At the PBE level, TaW2CuAl7 (No. 8) shows a volume of the conventional unit cell (Z = 2) of 334.6 Å³ and a volume per atom of 15.21 Å³.